Calculated properties

r²SCAN run on Rh2CoPb in I4/mmm (remark: doubtful: it relaxed to a cell whose proportions differ from the given one's by over 8%) finished: cell volume V (8 atoms) = 123.3 Å³
r²SCAN run on MgSeO3 in C2/c finished: unit cell volume (160 atoms) = 2190 Å³
PBEsol run on NiCdGa4Bi4 in C222 finished: cell volume V = 479.0 Å³, number of formula units Z = 2
r²SCAN run on KHSO4 in P212121 finished: unit cell volume (Z = 4) = 381.9 Å³